First-principles data

Crystal & Symmetry & Functional & Result \\
\hline
CuZnGa4S8 & P1 & r²SCAN & unit cell volume 289.2 Å³; number of atoms in the cell 14 \\
rhombohedral Na$_{3}$LaCl$_{6}$ & R3 & PBEsol+SOC & volume of the unit cell (hexagonal axes) 814.7 Å³; number of atoms in the cell 30; volume per atom 27.16 Å³ \\
orthorhombic PbSn & Pmma & PET-OMat-S (machine-learned potential) & conventional cell volume (4 atoms) 160.3 Å³ \\
orthorhombic SiCoGe & Pnma & N12 & unit cell volume (Z = 4) 160.3 Å³ \\
chalcopyrite copper indium selenide & I$\bar{4}$2d & PET-MAD-S 1.6+D3(BJ) (machine-learned potential) & unit cell volume 386.6 Å³; number of atoms in the cell 16; volume per atom 24.17 Å³ \\
tetragonal CaHfZrIr$_{2}$ & I$\bar{4}$m2 & SevenNet-0 (machine-learned potential) & volume of the unit cell (Z = 2) 224.1 Å³ \\
NaInS2 & I-42d & r²SCAN & unit-cell volume (Z = 4) 424.0 Å³ \\
trigonal TaWSSe$_{3}$ & P3m1 & rVV10 & volume of the conventional unit cell 127.7 Å³; number of formula units Z 1 \\
monoclinic Li$_{3}$MgPt$_{4}$Zn$_{4}$ & Cm & vdW-DF3-opt1 & unit cell volume (Z = 2) 330.9 Å³ \\
B2 MgLi & - & MACE-MPA-0 (machine-learned potential) & volume of the unit cell (Z = 1) 40.63 Å³; volume per atom 20.31 Å³ \\
trigonal In$_{3}$P$_{2}$Sb & P3m1 & LDA & cell volume V (Z = 1) 166.1 Å³; volume per atom 27.69 Å³ \\
A-type lanthanum(III) oxide & - & r2SCAN+D4 & conventional cell volume 81.21 Å³; number of atoms in the cell 5 \\
monoclinic Hf$_{3}$ZrSe$_{6}$Te$_{2}$ & Cm & HSE06+D3 & cell volume V 651.4 Å³; number of atoms in the cell 24; volume per atom 27.14 Å³ \\
orthorhombic W$_{3}$Mo$_{5}$ & Fmmm & r²SCAN & unit cell volume 503.9 Å³; number of formula units Z 4; volume per atom 15.75 Å³ \\
BaNi3Ag2 & P6/mmm & TM & unit-cell volume (Z = 1) 104.3 Å³ \\
rhombohedral LaHCl$_{2}$ & R3m & vdW-DF2 & unit cell volume (hexagonal axes) 289.4 Å³; number of atoms in the cell 12 \\